Ti3Pt12Cu (space group P4/mmm) | SevenNet-0 (machine-learned potential) | unit-cell volume 245.2 Å³ | number of formula units Z 1
Hf₂YN₃ (space group P-3m1) | DFT (PBEsol) | unit-cell volume 73.14 Å³ | number of atoms in the cell 6
AgCNS (space group Pnnm) | r2SCAN+D3(BJ)+SOC | unit-cell volume 308.1 Å³ | number of atoms in the cell 16
FeOI (space group P2/c) | LDA+U | unit-cell volume 117.1 Å³ | number of atoms in the cell 6 | volume per atom 19.51 Å³
Sr2CuInO3S (space group P4/nmm) | DFT (PBEsol) | unit-cell volume 254.6 Å³ | number of formula units Z 2 | volume per atom 15.91 Å³
BiSbO4 (space group Cmc21) | DFT (PBEsol) | unit-cell volume 320.1 Å³ | number of atoms in the cell 24
Cs2LiCaBr5 (space group Cmc21) | r2SCAN+rVV10 | unit-cell volume (Z = 4) 1283 Å³
Zn₃Au₂ (space group P-3m1) | PET-MAD-S 1.6 (machine-learned potential) | unit-cell volume 86.69 Å³ | number of formula units Z 1
Mg₃Cu₂Rh (space group P4/mmm) | r2SCAN meta-GGA | unit-cell volume 90.33 Å³ | number of formula units Z 1
Mo₃ZnO₇ (space group R3) | r2SCANh | unit-cell volume (hexagonal axes, Z = 3) 368.9 Å³
Ba2Bi2O5 (space group P21/c) | SCAN | unit-cell volume 335.8 Å³ | number of formula units Z 2
Pd₃ZrLa₂Ge₄ (space group P-4m2) | r2SCAN meta-GGA | unit-cell volume (Z = 1) 205.0 Å³
NbRhCa₂O₆ (space group P2₁/c) | r2SCAN meta-GGA | unit-cell volume 235.6 Å³ | number of formula units Z 2 | volume per atom 11.78 Å³
CuNbO3 (space group C2/m) | r2SCAN meta-GGA | unit-cell volume (Z = 8) 550.4 Å³
CuAuTa (space group P4/nmm) | DFT (PBEsol) | unit-cell volume (6 atoms) 93.74 Å³
palladium bromide (space group R-3m) | vdW-DF-cx | unit-cell volume (hexagonal axes) 209.3 Å³ | number of formula units Z 3 | volume per atom 23.26 Å³
HfSiC₂ (space group P6₃mc) | DFT (PBE) | unit-cell volume (8 atoms) 107.1 Å³
V5Si3 (space group I4/mcm) | r2SCAN meta-GGA | unit-cell volume 416.0 Å³ | number of formula units Z 4
InGa2N3 (space group Imm2) | GAM | unit-cell volume 161.8 Å³ | number of atoms in the cell 12
Zn₄Rh₄Mg₃Li (space group Cm) | DFT (PBEsol) | unit-cell volume (Z = 2) 337.3 Å³
Heusler alloy TiRu₂Ge | r2SCAN meta-GGA | unit-cell volume 220.3 Å³ | number of formula units Z 4
rock-salt PbSe (space group Fm-3m) | PET-MAD-S 1.6 (machine-learned potential) | unit-cell volume 236.7 Å³ | number of atoms in the cell 8
Ni₅Pt₆Si (space group Cmmm) | PET-OMat-S (machine-learned potential) | unit-cell volume 320.3 Å³ | number of atoms in the cell 24
ReLi₅O₆ (space group P3₁12) | r2SCAN meta-GGA | unit-cell volume 307.1 Å³ | number of formula units Z 3
LiNi₄Sb (space group C2/m) | MACE-MPA-0 (machine-learned potential) | unit-cell volume 148.2 Å³ | number of formula units Z 2
Ga₂Pd₂Lu (space group I4/mmm) | SevenNet-l3i5 (machine-learned potential) | unit-cell volume (10 atoms) 184.5 Å³
barium copper sulfur fluoride (space group P4/nmm) | DFT-LDA | unit-cell volume (Z = 2) 140.6 Å³
AlFe₃Si₂ (space group P4/mmm) | r2SCAN meta-GGA | unit-cell volume (Z = 1) 63.23 Å³
silver antimony telluride (space group R-3m) | DFT (PBEsol) | unit-cell volume (hexagonal axes, Z = 3) 323.3 Å³
AlMnYS₄ (space group Imma) | r2SCAN meta-GGA | unit-cell volume (Z = 4) 598.6 Å³ | volume per atom 21.38 Å³
NiPdFe (space group Imm2) | MACE-MPA-0 (machine-learned potential) | unit-cell volume 78.20 Å³ | number of atoms in the cell 6
Al₂LiAsS₂ (space group Cmc2₁) | r2SCAN meta-GGA | unit-cell volume 503.0 Å³ | number of atoms in the cell 24